Task: estimate the r2SCAN+U result for the strontium iron oxide Sr2FeO4 (I4/mmm).
Answer: maximum ρλ over the transport axes 434 ×10⁻¹⁶ Ω m² and spin polarization P of the electric current 100 %

Q: What does r²SCAN give for intermetallic BaLaPd10 (Pmmm)?
A: The shear modulus G is 43.1 GPa, the E-modulus is 116 GPa, the ν is 0.34, the mass per unit volume is 9.82 g cm⁻³, the bulk modulus (K) is 122 GPa and the universal elastic anisotropy index is 0.15.

Q: What does r²SCAN give for intermetallic NbIrSn (F-43m)?
A: The centre of the most intense infrared absorption band is 194 cm^-1, the highest infrared intensity among the vibrational modes is 1335 km/mol, the IR intensity summed over all modes is 1360 km/mol and the highest longitudinal-optic (LO) polar mode frequency is 239 cm^-1.

Task: estimate the r2SCAN+rVV10 result for the Zr2Si(101)/CdP2(100) interface (remark: this method failed a lab check: work of separation).
Answer: ideal work of separation 1.85 J/m^2